{"compound": "SrMgLa2", "space_group": "Fm-3m", "method": "BLYP", "lowest zone-center optical phonon frequency (negative if imaginary) [cm-1]": 81.37}
{"compound": "tetragonal Mn₂Pd₉Sn", "space_group": "P4/mmm", "method": "r²SCAN", "volume per atom [A^3/atom]": 15.2}
{"compound": "monoclinic Bi₄MnS₇", "space_group": "C2/m", "method": "r2SCAN+rVV10", "remark": "without LO-TO splitting", "ω_max(Γ) [cm-1]": 296}
{"compound": "Th3P4-type La₃Se₄ (110) surface", "system": "outermost layer La, subsurface Se and, on the other side, outermost layer Se, subsurface La", "method": "r2SCAN+rVV10", "γ_avg [J/m²]": 0.91, "average isotropic surface stress (positive = tensile) [N/m]": 0.2}
{"compound": "orthorhombic Cr₃ReFe₂Al₂", "space_group": "Fmmm", "method": "SevenNet-0 (machine-learned potential)", "formation energy from the elements [eV per atom]": -0.21}
{"compound": "orthorhombic Sc₂Pt₄GaGe", "space_group": "Amm2", "method": "r²SCAN", "formation energy from the elements [eV per atom]": -1.08}
{"compound": "hexagonal HfOsSi", "space_group": "P6̄2m", "method": "r²SCAN", "computed band-gap energy [eV]": 0.00}
{"compound": "Cd3TeS2", "space_group": "Fdd2", "system": "S vacancy, site 8a at 0 0 0.14, in the growth that favours it most", "method": "r2SCAN+rVV10 with HSE06 band edges", "remark": "further charges may be stable", "formation energy with the Fermi level at midgap [eV]": 1.32}
{"compound": "monoclinic manganese(II) orthophosphate", "space_group": "P2₁/c", "method": "r2SCAN+U", "second-order elastic constant C11 [GPa]": 143, "second-order elastic constant C12 [GPa]": 57.4, "second-order elastic constant C13 [GPa]": 89.7, "second-order elastic constant C22 [GPa]": 165, "second-order elastic constant C23 [GPa]": 47.9, "second-order elastic constant C33 [GPa]": 121}
{"compound": "Ti5Ge4", "space_group": "Pnma", "system": "(010) surface, ending in Ge over Ti", "method": "r²SCAN", "work function [eV]": 4.97}
{"compound": "rock-salt KBr", "space_group": "Fm-3m", "method": "r2SCAN+rVV10", "number of 3p electrons per potassium atom in filled states": 6.0, "normalized first moment of the occupied K 3p projected density of states about the VBM [eV]": -11.42, "number of 4p electrons per bromine atom in filled states": 5.8, "normalized first moment of the occupied Br 4p projected density of states about the VBM [eV]": -0.50}
{"compound": "trigonal InGeTe₃", "space_group": "P3̄1m", "system": "biaxial ε∥ = -0.5%, (0001) plane", "method": "rev-vdW-DF2", "strain-induced change in total energy [meV per atom]": 0.447, "average in-plane normal stress (+ tensile, − compressive) [GPa]": -0.417}
{"compound": "cubic LiPdGa₂", "space_group": "Fm3̄m", "method": "r²SCAN", "shear modulus G [GPa]": 33.4, "Young's modulus E [GPa]": 90.3, "Poisson's ratio ν": 0.35, "crystal density [g/cm3]": 7.37, "bulk modulus (K) [GPa]": 101, "elastic anisotropy (universal index)": 6.3}
{"compound": "orthorhombic Nd₄AsTe₃", "space_group": "Cmmm", "method": "r2SCAN+rVV10, for the best-conducting or the mean polarisation", "remark": "above a zero of ε1 at 1.82 eV that is too damped to count", "Epl of the lowest plasmon mode (best-conducting or average polarization) [eV]": 15.42}
{"compound": "triclinic FeSi₄As₄", "space_group": "P1", "system": "P_As, Wyckoff position 1a at (0.76, 0.66, 0.57), chemical potentials most favourable to the defect", "method": "r2SCAN with HSE06 band edges", "defect formation energy of the 0 charge state for EF at the valence band edge [eV]": -0.10}
{"compound": "monoclinic VSe₃", "space_group": "P2₁/m", "method": "r2SCAN+rVV10", "V 3d projected DOS at the Fermi level (states/eV per V atom)": 0.76, "Se 4p projected DOS at the Fermi level (states/eV per Se atom)": 0.21}
{"compound": "YMg(110)/bcc W(110) junction", "method": "r2SCAN+rVV10", "work of separation (WoS) [J/m²]": 3.18, "shortest nearest-neighbour distance across the interface [Å]": 2.78, "contact potential Vc [eV]": -1.31}
{"compound": "triclinic Ba₂V₃F₁₂", "space_group": "P1̄", "method": "r2SCAN+U", "valence band effective density of states Nv at room temperature [cm^-3]": 1.5e+21, "E(VB) − E(VB−1) in the spin channel of the valence-band maximum [eV]": 0.69}
{"compound": "rhombohedral Cd₆SeTe₅", "space_group": "R3", "method": "vdW-DF3-opt2", "hole conductivity effective mass (directional harmonic mean) [mₑ]": 0.149}
{"compound": "rhombohedral CoAg", "space_group": "R3̄m", "system": "external pressure of 8 GPa", "method": "GGA-PBEsol", "total magnetic moment per atom [μ_B/atom]": 0.82}
{"compound": "orthorhombic La₂Rh₃Sn₅ (010) surface", "space_group": "Ibam", "system": "outermost layer Sn, subsurface LaRh", "method": "r²SCAN", "work function [eV]": 3.87}
{"compound": "monoclinic barium selenite", "space_group": "P2₁/m", "method": "r²SCAN", "conduction-band Fröhlich electron–phonon coupling constant": 4.50, "electron polaron binding energy [meV]": 176, "electron-polaron mass m_pol [mₑ]": 3.7, "Fröhlich electron-phonon coupling parameter for holes": 6.10, "mean longitudinal optical phonon energy [meV]": 37}
{"compound": "rhombohedral Mg₂Mn₅STe₆", "space_group": "R3m", "method": "PET-OMat-S (machine-learned potential)", "remark": "not the ground state", "volume per atom [A^3/atom]": 31.3}
{"compound": "tetragonal MgAs₂O₄", "space_group": "P4₂/mbc", "method": "r²SCAN", "computed band-gap energy [eV]": 3.36}
{"compound": "tetragonal YPd₂Si₂", "space_group": "I4/mmm", "method": "r²SCAN", "bulk modulus B0 [GPa]": 142}
{"compound": "tetragonal SrLa₅Al₈Th₂O₂₄", "space_group": "P4̄m2", "method": "r²SCAN", "bulk modulus B0 [GPa]": 202}
{"compound": "TlBiTe2", "space_group": "R-3m", "system": "Sn on Bi's site", "method": "r2SCAN+rVV10 with HSE06 band edges", "trap level Et − Ev (0/-1) [eV]": 0.00, "trap depth Ec − Et (0/-1) [eV]": 0.67}
{"compound": "rhombohedral BeZn₃STe₃", "space_group": "R3m", "method": "PET-MAD-S 1.6 (machine-learned potential)", "formation energy from the elements [eV per atom]": -0.64}
{"compound": "rhombohedral silver aluminum oxide", "space_group": "R3m", "method": "r²SCAN", "electron DOS mass mde [mₑ]": 0.41, "conduction band effective density of states Nc at room temperature [cm^-3]": 6.5e+18, "mh* [mₑ]": 1.6, "DOS effective mass m*_DOS (holes) [mₑ]": 4.9, "valence band effective density of states Nv at room temperature [cm^-3]": 2.8e+20, "splitting of the top two valence bands [eV]": 0.85}
{"compound": "orthorhombic PrPtSn", "space_group": "Pnma", "system": "119Sn Mössbauer resonance", "method": "r²SCAN", "Sn isomer shift δ (vs. CaSnO₃ or SnO₂) [mm/s]": 1.69, "electric quadrupole splitting at the tin nucleus [mm/s]": -0.68, "main component Vzz of the EFG tensor at Sn [×10²¹ V/m²]": 8.15, "ηQ(Sn)": 0.14}
{"compound": "RbNi(CN)2Br", "space_group": "I4/mmm", "method": "r²SCAN", "size of the Br NMR quadrupolar coupling CQ [MHz]": 123, "maximum bromine nuclear quadrupole resonance (NQR) frequency [MHz]": 61.3}
{"compound": "orthorhombic calcium zirconium oxide", "space_group": "Pnma", "method": "r²SCAN", "average partial charge on calcium by Bader partitioning [e]": 1.57, "average partial charge on zirconium by Bader partitioning [e]": 2.61, "average partial charge on oxygen by Bader partitioning [e]": -1.39}